compound	space group	case	theory	result
orthorhombic Zr2Fe8SiGe3	Amm2	spin-paired calculation	r²SCAN	average DOS within approximately ±0.4 eV of the Fermi level 1.168 states/eV per atom; ΔE relative to the FM-initialized calculation 498.1 meV per Fe atom
rhombohedral intermetallic NbAl5	R-3c	-	HISS	average DOS within approximately ±0.4 eV of the Fermi level 0.194 states/eV per atom
tetragonal scandium rhodium copper silicide ScRhCuSi2	I-4m2	neutral Cu on the Rh site (Cu_Rh), 25-site supercell	GGA-PBEsol	average DOS within approximately ±0.4 eV of the Fermi level 0.506 states/eV per atom
rhombohedral cesium technetium chloride CsTcCl6	R-3m	-	rMS-RPBEl	average DOS within approximately ±0.4 eV of the Fermi level 0.917 states/eV per atom